Simulation summary

* LiSiBO4 (space group I-4): DFT-r2SCAN (remark: signs depend on the cell's orientation) Pockels coefficient r63 -0.34 pm/V, Pockels coefficient r13 -0.30 pm/V, Pockels coefficient r51 -0.26 pm/V
* GaAl3N4 (space group No. 6): DFT-r2SCAN (remark: signs depend on the cell's orientation) Pockels coefficient r11 1.79 pm/V, Pockels coefficient r31 -0.67 pm/V, Pockels coefficient r21 -0.65 pm/V, Pockels coefficient r62 -0.42 pm/V, Pockels coefficient r53 -0.42 pm/V, Pockels coefficient r23 0.19 pm/V
* SbP5 (space group No. 8): r²SCAN and r²SCAN+rVV10 (remark: signs depend on the cell's orientation) Pockels coefficient r42 0.75 pm/V, Pockels coefficient r62 0.56 pm/V, Pockels coefficient r23 0.33 pm/V, Pockels coefficient r21 0.03 pm/V
* Ba4GeSiS8 (space group Pmc21): r²SCAN and r²SCAN+rVV10 (remark: signs depend on the cell's orientation) Pockels coefficient r42 -0.74 pm/V, Pockels coefficient r51 0.49 pm/V, Pockels coefficient r23 -0.33 pm/V, Pockels coefficient r13 -0.25 pm/V, Pockels coefficient r33 0.13 pm/V
* Mg2MoO4(SeO3) (space group P21): DFT-r2SCAN (remark: signs depend on the cell's orientation) Pockels coefficient r52 -0.94 pm/V, Pockels coefficient r12 -0.94 pm/V, Pockels coefficient r32 -0.90 pm/V, Pockels coefficient r61 -0.85 pm/V, Pockels coefficient r41 -0.58 pm/V, Pockels coefficient r63 -0.44 pm/V
* Mg2SnO4 (space group P4122): DFT-r2SCAN (remark: signs depend on the cell's orientation) Pockels coefficient r41 0.04 pm/V
* BiAs2S4 (space group P1): r²SCAN and r²SCAN+rVV10 (remark: signs depend on the cell's orientation) Pockels coefficient r61 -4.53 pm/V, Pockels coefficient r32 3.97 pm/V, Pockels coefficient r21 -2.85 pm/V, Pockels coefficient r13 -2.59 pm/V, Pockels coefficient r23 2.06 pm/V, Pockels coefficient r53 -1.67 pm/V
* GaAl7N8 (space group Cm): DFT-r2SCAN (remark: signs depend on the cell's orientation) Pockels coefficient r42 -0.09 pm/V, Pockels coefficient r33 0.07 pm/V, Pockels coefficient r13 0.00 pm/V, Pockels coefficient r51 0.00 pm/V
* Ag2Ga2Se3S (space group No. 5): DFT-r2SCAN (remark: signs depend on the cell's orientation) Pockels coefficient r41 -2.17 pm/V, Pockels coefficient r22 0.21 pm/V
* Ba2MgSb2 (space group Cmc21): r²SCAN and r²SCAN+rVV10 (remark: signs depend on the cell's orientation) Pockels coefficient r33 -2.08 pm/V, Pockels coefficient r23 1.90 pm/V, Pockels coefficient r42 1.46 pm/V, Pockels coefficient r13 0.33 pm/V, Pockels coefficient r51 -0.14 pm/V
* Cu2InAlSe2S2 (space group No. 5): DFT-r2SCAN (remark: signs depend on the cell's orientation) Pockels coefficient r22 -0.80 pm/V, Pockels coefficient r12 0.79 pm/V
* Cd4Te3Se (space group No. 25): r²SCAN and r²SCAN+rVV10 (remark: signs depend on the cell's orientation) Pockels coefficient r42 5.24 pm/V, Pockels coefficient r23 5.08 pm/V, Pockels coefficient r51 -5.08 pm/V, Pockels coefficient r13 -5.06 pm/V, Pockels coefficient r33 -0.06 pm/V
* B2S2O9 (space group No. 5): r²SCAN and r²SCAN+rVV10 (remark: signs depend on the cell's orientation) Pockels coefficient r32 0.85 pm/V, Pockels coefficient r61 -0.63 pm/V, Pockels coefficient r43 0.61 pm/V, Pockels coefficient r12 -0.54 pm/V, Pockels coefficient r41 -0.35 pm/V, Pockels coefficient r22 -0.30 pm/V
* epsilon-VO(PO4) (space group Cc): DFT-r2SCAN (remark: signs depend on the cell's orientation) Pockels coefficient r23 1.27 pm/V, Pockels coefficient r13 0.99 pm/V, Pockels coefficient r21 -0.58 pm/V, Pockels coefficient r53 -0.25 pm/V
* Mg3ZnSe4 (space group No. 215): r²SCAN and r²SCAN+rVV10 (remark: signs depend on the cell's orientation) Pockels coefficient r41 -0.63 pm/V
* Al2SbP (space group No. 115): r²SCAN and r²SCAN+rVV10 (remark: signs depend on the cell's orientation) Pockels coefficient r13 -1.04 pm/V, Pockels coefficient r51 -0.87 pm/V
* SnHPO3 (space group Cc): r²SCAN and r²SCAN+rVV10 (remark: signs depend on the cell's orientation) Pockels coefficient r23 -1.66 pm/V, Pockels coefficient r21 -1.07 pm/V, Pockels coefficient r62 0.45 pm/V, Pockels coefficient r42 0.43 pm/V
* BaAlF5 (space group P212121): DFT-r2SCAN (remark: signs depend on the cell's orientation) Pockels coefficient r52 0.70 pm/V, Pockels coefficient r41 0.61 pm/V, Pockels coefficient r63 0.35 pm/V
* W2MoSe2S4 (space group P-6m2): r²SCAN and r²SCAN+rVV10 (remark: signs depend on the cell's orientation) Pockels coefficient r22 0.42 pm/V
* CsSiB3O7 (space group No. 33): DFT-r2SCAN (remark: signs depend on the cell's orientation) Pockels coefficient r33 -1.03 pm/V, Pockels coefficient r23 0.88 pm/V, Pockels coefficient r42 0.67 pm/V, Pockels coefficient r51 0.51 pm/V, Pockels coefficient r13 0.51 pm/V
* Re2O5(SO4)2 (space group Pba2): r²SCAN and r²SCAN+rVV10 (remark: signs depend on the cell's orientation) Pockels coefficient r51 -8.62 pm/V, Pockels coefficient r42 -8.23 pm/V, Pockels coefficient r23 -2.51 pm/V, Pockels coefficient r13 -1.86 pm/V, Pockels coefficient r33 1.83 pm/V